First-principles data

We ran DFT-r2SCAN on Pd₂Zn₂In in P4/mbm, tetragonal and found that its states at the Fermi level per eV per atom of its element (Pd 4d) is 0.23, its states at the Fermi level per eV per atom of its element (Zn 3d) is 0.005, its states at the Fermi level per eV per atom of its element (In 5s) is 0.093 and its states at the Fermi level per eV per atom of its element (In 5p) is 0.28.